DFT results

r2SCAN run on CuF6Ge (space group P-1), at T = 600 K finished: median speed of heat-carrying phonons along the lowest-κ direction = 1.8 km/s, median lifetime of heat-carrying phonons along the direction of lowest thermal conductivity = 2.2 ps
r²SCAN+rVV10 run on Cs2MnSe2 (space group Ibam), at T = 300 K finished: median speed of heat-carrying phonons along the lowest-κ direction = 0.95 km/s, median lifetime of heat-carrying phonons along the direction of lowest thermal conductivity = 4.1 ps
r²SCAN+rVV10 run on 3R-MoS2, at T = 600 K finished: median vg of heat-carrying phonons along the κ_max direction = 3.2 km/s, τ_median of heat carriers along the axis of largest κ = 14 ps
r2SCAN run on N3SrW (space group P1), at T = 300 K finished: median vg of heat-carrying phonons along the κ_max direction = 1.9 km/s, τ_median of heat carriers along the axis of largest κ = 9.5 ps
r2SCAN run on Cr2MnSSe3 (space group Cm), at T = 300 K finished: median vg of heat-carrying phonons along the κ_max direction = 1.8 km/s, τ_median of heat carriers along the axis of largest κ = 7.8 ps
r2SCAN run on MgGe(PO4)2 (space group C2/m), at 300 K finished: median vg of heat-carrying phonons along the κ_max direction = 3.6 km/s, τ_median of heat carriers along the axis of largest κ = 5.3 ps
r²SCAN+rVV10 run on GaRhSe3 (space group Pnma), at T = 300 K finished: median vg of heat-carrying phonons along the κ_max direction = 1.8 km/s, τ_median of heat carriers along the axis of largest κ = 27 ps
r²SCAN+U run on MnO4Sb (space group Cmmm), at T = 300 K finished: median speed of heat-carrying phonons along the lowest-κ direction = 2.2 km/s, median lifetime of heat-carrying phonons along the direction of lowest thermal conductivity = 17 ps
r²SCAN+rVV10 run on MgPSeS2 (space group C2/m), at 600 K finished: median speed of heat-carrying phonons along the lowest-κ direction = 1.8 km/s, median lifetime of heat-carrying phonons along the direction of lowest thermal conductivity = 16 ps
r²SCAN+rVV10 run on Bi2S3Sb2 (space group R-3m), at T = 300 K finished: median speed of heat-carrying phonons along the lowest-κ direction = 0.91 km/s, median lifetime of heat-carrying phonons along the direction of lowest thermal conductivity = 43 ps
r²SCAN+rVV10 run on MoSSe (space group P-6m2), at T = 600 K finished: median vg of heat-carrying phonons along the κ_max direction = 2.9 km/s, τ_median of heat carriers along the axis of largest κ = 16 ps
r2SCAN run on AlCuLa2S5 (space group Cmc21), at T = 600 K finished: median speed of heat-carrying phonons along the lowest-κ direction = 2.2 km/s, median lifetime of heat-carrying phonons along the direction of lowest thermal conductivity = 6.8 ps
r²SCAN+rVV10 run on PrSe3Yb (space group Cmcm), at T = 300 K finished: median speed of heat-carrying phonons along the lowest-κ direction = 1.2 km/s, median lifetime of heat-carrying phonons along the direction of lowest thermal conductivity = 12 ps
r²SCAN+rVV10 run on SnSe (space group P21/m), at 300 K finished: median vg of heat-carrying phonons along the κ_max direction = 1.4 km/s, τ_median of heat carriers along the axis of largest κ = 4.3 ps
r2SCAN run on Mg2TaN3 (space group C2/c), at 600 K finished: median speed of heat-carrying phonons along the lowest-κ direction = 2.4 km/s, median lifetime of heat-carrying phonons along the direction of lowest thermal conductivity = 16 ps
r²SCAN+rVV10 run on Ba2MgP2 (space group Cmc21), at T = 600 K finished: median vg of heat-carrying phonons along the κ_max direction = 1.7 km/s, τ_median of heat carriers along the axis of largest κ = 7.5 ps